Computed values

## Hf2TiPd9 (P4/mmm)
DFT-r2SCAN results
number of electrons in occupied 5d states per Hf atom: 2.7
occupied Hf 5d band centre relative to EF: -4.04 eV
number of electrons in occupied 3d states per Ti atom: 2.6
occupied Ti 3d band centre relative to EF: -3.01 eV
number of electrons in occupied 4d states per Pd atom: 9.3
occupied Pd 4d band centre relative to EF: -3.97 eV